Within r²SCAN, MnCsIO6 in P312, trigonal is found to have a ΔE to next VB (same spin) of 0.17 eV.